AlSe2 (P-1)
functional: HSE06+D3
cell volume: 161.2 Å³
number of formula units Z: 2
volume per atom: 26.86 Å³

ZrBeGe (P63/mmc)
functional: r2SCAN
cell volume: 90.66 Å³
number of formula units Z: 2

Sn7Ge3 (P1)
functional: r2SCAN
cell volume V: 625.8 Å³
number of formula units Z: 2

Ba2SrIn (P4mm)
functional: vdW-DF3-opt2
unit cell volume (4 atoms): 183.9 Å³
volume per atom: 45.98 Å³

GaAl2B2Sb5 (R3m)
functional: PBEsol
unit cell volume (hexagonal axes): 729.5 Å³
number of atoms in the cell: 30

barium stannate (Imma)
functional: PET-MAD-S 1.6+D3(BJ) (machine-learned potential)
remark: doubtful
cell volume V: 279.4 Å³
number of formula units Z: 4

rock-salt barium selenide (Fm-3m)
functional: PBEsol
volume of the unit cell: 281.0 Å³
number of atoms in the cell: 8
volume per atom: 35.12 Å³

KScRu2O6 (P4/mmm)
functional: r²SCAN+rVV10
unit-cell volume: 114.2 Å³
number of formula units Z: 1
volume per atom: 11.42 Å³